{"formula": "Sc3RhIn3Si2", "sg": "P-62m", "xc": "GGA-PBEsol", "unit cell volume (9 atoms) [Å³]": 170.0}
{"formula": "AlIn", "sg": "P4/mmm, No. 123", "xc": "r²SCAN", "unit cell volume (2 atoms) [Å³]": 42.55}
{"formula": "sphalerite ZnSe", "xc": "MACE-MPA-0+D3(BJ) (machine-learned potential)", "unit cell volume (Z = 4) [Å³]": 182.6}
{"formula": "HgZnSe2", "sg": "R3m", "xc": "optB86b-vdW", "unit cell volume (hexagonal axes) [Å³]": 316.0, "number of atoms in the cell": 12}